Simulation summary

We ran r2SCAN on Mg2WRh5B2 [P4/mbm] and found that its states at the Fermi level per eV per atom of its element (W 5d) is 0.88, its states at the Fermi level per eV per atom of its element (Rh 4d) is 0.35 and its states at the Fermi level per eV per atom of its element (B 2p) is 0.11.
When Y4AlGe4 [C2/m] is calculated with r2SCAN, the states at the Fermi level per eV per atom of its element (Y 4d) is 0.57, the states at the Fermi level per eV per atom of its element (Al 3p) is 0.13, the states at the Fermi level per eV per atom of its element (Ge 4s) is 0.022 and the states at the Fermi level per eV per atom of its element (Ge 4p) is 0.21.
We ran r2SCAN on MnAu2Zn3 [Cmmm] and found that its states at the Fermi level per eV per atom of its element (Mn 3d) is 0.45, its states at the Fermi level per eV per atom of its element (Au 5d) is 0.053 and its states at the Fermi level per eV per atom of its element (Zn 3d) is 0.005.
We ran r2SCAN on TaMoRh6 [P4/mmm] and found that its states at the Fermi level per eV per atom of its element (Ta 5d) is 0.24, its states at the Fermi level per eV per atom of its element (Mo 4d) is 0.51 and its states at the Fermi level per eV per atom of its element (Rh 4d) is 0.60.
When TaRh6Be5 [Immm] is calculated with r2SCAN, the states at the Fermi level per eV per atom of its element (Ta 5d) is 0.21 and the states at the Fermi level per eV per atom of its element (Rh 4d) is 0.28.
We ran r2SCAN on HfGe [Fm-3m] and found that its states at the Fermi level per eV per atom of its element (Hf 5d) is 0.20, its states at the Fermi level per eV per atom of its element (Ge 4s) is 0.002 and its states at the Fermi level per eV per atom of its element (Ge 4p) is 0.20.
When ScV6Sn4 [R-3m] is calculated with r2SCAN, the states at the Fermi level per eV per atom of its element (Sc 3d) is 0.29, the states at the Fermi level per eV per atom of its element (V 3d) is 0.66, the states at the Fermi level per eV per atom of its element (Sn 5s) is 0.008 and the states at the Fermi level per eV per atom of its element (Sn 5p) is 0.10.
We ran r2SCAN on Sc3Ru4In [R-3m] and found that its states at the Fermi level per eV per atom of its element (Sc 3d) is 0.28, its states at the Fermi level per eV per atom of its element (Ru 4d) is 0.98, its states at the Fermi level per eV per atom of its element (In 5s) is 0.14 and its states at the Fermi level per eV per atom of its element (In 5p) is 0.28.
When Sr2Ca4Sb3F2 [I4/mmm] is calculated with r²SCAN+rVV10, the states at the Fermi level per eV per atom of its element (Sr 4d) is 0.87, the states at the Fermi level per eV per atom of its element (Ca 3d) is 0.62, the states at the Fermi level per eV per atom of its element (Sb 5s) is 0.002, the states at the Fermi level per eV per atom of its element (Sb 5p) is 0.045 and the states at the Fermi level per eV per atom of its element (F 2p) is 0.028.
When V2Mn2Fe2GeSi [P-4m2] is calculated with r2SCAN, the states at the Fermi level per eV per atom of its element (V 3d) is 0.093, the states at the Fermi level per eV per atom of its element (Mn 3d) is 0.071, the states at the Fermi level per eV per atom of its element (Fe 3d) is 0.071, the states at the Fermi level per eV per atom of its element (Ge 4s) is 0.00, the states at the Fermi level per eV per atom of its element (Ge 4p) is 0.002 and the states at the Fermi level per eV per atom of its element (Si 3p) is 0.003.
When LiPaZrSe4 [Imma] is calculated with r²SCAN+rVV10, the states at the Fermi level per eV per atom of its element (Pa 6d) is 0.30, the states at the Fermi level per eV per atom of its element (Pa 5f) is 1.32, the states at the Fermi level per eV per atom of its element (Zr 4d) is 1.04 and the states at the Fermi level per eV per atom of its element (Se 4p) is 0.056.
When Hf2TiNiPd3As4 [Pm] is calculated with r2SCAN, the states at the Fermi level per eV per atom of its element (Hf 5d) is 0.096, the states at the Fermi level per eV per atom of its element (Ti 3d) is 0.25, the states at the Fermi level per eV per atom of its element (Ni 3d) is 0.13, the states at the Fermi level per eV per atom of its element (Pd 4d) is 0.050, the states at the Fermi level per eV per atom of its element (As 4s) is 0.003 and the states at the Fermi level per eV per atom of its element (As 4p) is 0.057.
When RhGe2 [I4/mcm] is calculated with r2SCAN, the states at the Fermi level per eV per atom of its element (Rh 4d) is 0.42, the states at the Fermi level per eV per atom of its element (Ge 4s) is 0.064 and the states at the Fermi level per eV per atom of its element (Ge 4p) is 0.24.
We ran r2SCAN on Ti2Cr3Si4 [P21/c] and found that its states at the Fermi level per eV per atom of its element (Ti 3d) is 0.57, its states at the Fermi level per eV per atom of its element (Cr 3d) is 0.62 and its states at the Fermi level per eV per atom of its element (Si 3p) is 0.068.
When Ba3Al2Sn3 [Cmcm] is calculated with r2SCAN, the states at the Fermi level per eV per atom of its element (Ba 5d) is 0.30, the states at the Fermi level per eV per atom of its element (Al 3p) is 0.13, the states at the Fermi level per eV per atom of its element (Sn 5s) is 0.020 and the states at the Fermi level per eV per atom of its element (Sn 5p) is 0.21.
When CoPd2Se4 [C2/m] is calculated with r2SCAN, the states at the Fermi level per eV per atom of its element (Co 3d) is 0.55, the states at the Fermi level per eV per atom of its element (Pd 4d) is 0.35 and the states at the Fermi level per eV per atom of its element (Se 4p) is 0.39.
We ran r2SCAN on Ti4Fe3Co2 [P-3m1] and found that its states at the Fermi level per eV per atom of its element (Ti 3d) is 0.46, its states at the Fermi level per eV per atom of its element (Fe 3d) is 0.21 and its states at the Fermi level per eV per atom of its element (Co 3d) is 0.17.
When Ca6RhAg5 [Cmmm] is calculated with r2SCAN, the states at the Fermi level per eV per atom of its element (Ca 3d) is 0.62, the states at the Fermi level per eV per atom of its element (Rh 4d) is 0.25 and the states at the Fermi level per eV per atom of its element (Ag 4d) is 0.024.
We ran r2SCAN on Rh2FeSi [I4/mmm] and found that its states at the Fermi level per eV per atom of its element (Rh 4d) is 0.22, its states at the Fermi level per eV per atom of its element (Fe 3d) is 0.35 and its states at the Fermi level per eV per atom of its element (Si 3p) is 0.16.
When FeNi2CuN [P4/mmm] is calculated with r2SCAN, the states at the Fermi level per eV per atom of its element (Fe 3d) is 0.51, the states at the Fermi level per eV per atom of its element (Ni 3d) is 0.76, the states at the Fermi level per eV per atom of its element (Cu 3d) is 0.13 and the states at the Fermi level per eV per atom of its element (N 2p) is 0.16.
When Ba2Cu3AuSb4 [P-4m2] is calculated with r2SCAN, the states at the Fermi level per eV per atom of its element (Ba 5d) is 0.20, the states at the Fermi level per eV per atom of its element (Cu 3d) is 0.15, the states at the Fermi level per eV per atom of its element (Au 5d) is 0.15, the states at the Fermi level per eV per atom of its element (Sb 5s) is 0.031 and the states at the Fermi level per eV per atom of its element (Sb 5p) is 0.51.
When ScHfIr6 [P4/mmm] is calculated with r2SCAN, the states at the Fermi level per eV per atom of its element (Sc 3d) is 0.58, the states at the Fermi level per eV per atom of its element (Hf 5d) is 0.61 and the states at the Fermi level per eV per atom of its element (Ir 5d) is 0.90.
We ran r2SCAN on NbZnGa [P4/nmm] and found that its states at the Fermi level per eV per atom of its element (Nb 4d) is 0.40, its states at the Fermi level per eV per atom of its element (Zn 3d) is 0.006, its states at the Fermi level per eV per atom of its element (Ga 4s) is 0.007 and its states at the Fermi level per eV per atom of its element (Ga 4p) is 0.050.
We ran r2SCAN on Zr3Ir2PtZn3 [P-62m] and found that its states at the Fermi level per eV per atom of its element (Zr 4d) is 1.07, its states at the Fermi level per eV per atom of its element (Ir 5d) is 0.40, its states at the Fermi level per eV per atom of its element (Pt 5d) is 0.18 and its states at the Fermi level per eV per atom of its element (Zn 3d) is 0.013.